Calculated properties

According to HSE06, zirconium niobium nitride (ZrNbN₃) [Pnma] has a cell volume V of 212.2 Å³, a number of formula units Z of 4 and a volume per atom of 10.61 Å³.

According to r2SCAN, praseodymium silver oxide (PrAg₇O₁₂) [Im-3] has a unit cell volume (40 atoms) of 484.0 Å³.

At the r2SCAN level, Rh3Zn2Si2 [R-3m] shows a unit cell volume (hexagonal axes, 21 atoms) of 295.1 Å³.

At the PBEsol level, V2MoRu3 [P4/mmm] shows a volume of the unit cell of 81.52 Å³ and a number of formula units Z of 1.

According to B3LYP, EuWO4 [I41/a] has a volume of the conventional unit cell of 366.2 Å³ and a number of formula units Z of 4.

According to MS1, V₂ReAl intermetallic [P4₂/mmc] has a unit cell volume (Z = 2) of 109.5 Å³.

According to r2SCAN, BaSrCdBr6 [Imm2] has a conventional cell volume (Z = 2) of 604.6 Å³.

At the PBE level, cubic niobium nitride shows a unit-cell volume (Z = 4) of 86.41 Å³.